DFT results

Ba1 Mg1 O2 (P4/nmm) was studied in HSE, where its theoretical lowest direct band-gap energy E_dir equals 4.397 eV.

Within WC, CuAlS2 (Pmn21) is found to have a theoretical lowest direct band-gap energy E_dir of 0.443 eV. When CuAlS2 (chalcopyrite, I-42d) is measured, the band gap is 3.46 eV.